First-principles data

Formula  Space group  Case  Theory  Remark  Result
TaV$_4$Sb$_4$  I4/m  -  r2SCAN meta-GGA  -  energy above hull 37 meV/atom; cohesive energy 4.32 eV/atom; states at Fermi level 0.41 per eV per atom; unenhanced Sommerfeld coefficient 8.64 mJ/(mol K²); density 8.06 g/cm³; formation energy with spin-orbit coupling -0.224 eV/atom
Ni6Al2B  Fm-3m  -  r2SCAN meta-GGA  -  energy above hull 13 meV/atom; cohesive energy 5.04 eV/atom; states at Fermi level 0.53 per eV per atom; unenhanced Sommerfeld coefficient 11.25 mJ/(mol K²); density 7.24 g/cm³
Rh$_2$TaSi  I4/mmm  -  r2SCAN meta-GGA  -  energy above hull 159 meV/atom; cohesive energy 6.53 eV/atom; states at Fermi level 0.57 per eV per atom; unenhanced Sommerfeld coefficient 5.40 mJ/(mol K²); density 12.07 g/cm³; formation energy with spin-orbit coupling -0.654 eV/atom
Cu$_6$Sn$_5$-based alloy with site fractions of 6/12 Co on the Cu sublattice and 4/10 Bi on the Sn sublattice  -  -  r2SCAN meta-GGA  it fails the test of stability  volume change on forming from the elements -11.3 %; heat of formation 0.0788 eV/atom; energy above competing phases 0.10 eV/atom
La$_4$Ti$_9$Si$_4$O$_{30}$  C2/m  -  r2SCAN+U  -  energy above hull 0.0 meV/atom; states at Fermi level 0.04 per eV per atom; unenhanced Sommerfeld coefficient 4.7 mJ/(mol K²); density 4.72 g/cm³
CoTeI  Pmmn  at 3 GPa  PBEsol+DMFT  -  electronic heat capacity coefficient γ 4.095 mJ/(mol K²)
Mo$_3$VSe$_3$Te$_5$  P3m1  at 1.5 GPa  PBEsol+DMFT  -  electronic heat capacity coefficient γ 21.94 mJ/(mol K²)
CoNiAs  P$\bar{6}$2m  -  PBEsol+DMFT  -  electronic heat capacity coefficient γ 8.145 mJ/(mol K²)
ScZn$_{17}$Al  R3m  -  r2SCAN meta-GGA  -  energy above hull 37 meV/atom; cohesive energy 1.79 eV/atom; states at Fermi level 0.22 per eV per atom; unenhanced Sommerfeld coefficient 9.7 mJ/(mol K²); density 6.86 g/cm³
Sr$_3$NF$_3$  Pm$\bar{3}$m  -  DFT (PBEsol)  -  lowest optical phonon at the zone centre (negative if imaginary) 82.36 cm⁻¹; mean linear thermal expansion coefficient at 300 K 14.32 10⁻⁶/K; mean Grüneisen parameter at 300 K 1.399; heat capacity at constant pressure at 300 K 163.52 J/(mol K); entropy at 298.15 K 218.12 J/(mol K); birefringence (extraordinary less ordinary index) 0.000
BaSrAg$_2$Se$_2$F$_2$  P4mm  -  r2SCAN meta-GGA  -  vibrational entropy (50 K) 52.8 J/(mol K); vibrational entropy (100 K) 133.6 J/(mol K); vibrational entropy (200 K) 248.0 J/(mol K); vibrational entropy (298 K) 323.2 J/(mol K); vibrational entropy (600 K) 459.2 J/(mol K); vibrational entropy (1000 K) 560.0 J/(mol K)
Ni2Ru2Rh7  P-1  -  r2SCAN meta-GGA  -  energy above hull 49 meV/atom; cohesive energy 5.41 eV/atom; states at Fermi level 1.15 per eV per atom; unenhanced Sommerfeld coefficient 29.7 mJ/(mol K²); density 11.9 g/cm³
Mg$_3$Pd$_3$Ga  R$\bar{3}$m  -  r2SCAN meta-GGA  -  energy above hull 59 meV/atom; cohesive energy 3.51 eV/atom; states at Fermi level 0.44 per eV per atom; unenhanced Sommerfeld coefficient 7.21 mJ/(mol K²); density 6.41 g/cm³
Pb2InI5  I4/mcm  -  r2SCAN+rVV10  -  isochoric heat capacity (50 K) 155.2 J/(mol K); isochoric heat capacity (100 K) 186.4 J/(mol K); isochoric heat capacity (200 K) 196.0 J/(mol K); isochoric heat capacity (298 K) 197.6 J/(mol K); isochoric heat capacity (600 K) 199.2 J/(mol K); isochoric heat capacity (1000 K) 199.2 J/(mol K)
Pt2VS6  P-1  -  r2SCAN+rVV10  -  isochoric heat capacity (50 K) 38.7 J/(mol K); isochoric heat capacity (100 K) 97.2 J/(mol K); isochoric heat capacity (200 K) 171.0 J/(mol K); isochoric heat capacity (298 K) 197.1 J/(mol K); isochoric heat capacity (600 K) 216.9 J/(mol K); isochoric heat capacity (1000 K) 221.4 J/(mol K)
NbVAu$_2$  P4/mmm  +1.5% biaxial strain in the (110) plane, other dimensions held  PBEsol+DMFT  -  electronic heat capacity coefficient γ 18.848 mJ/(mol K²)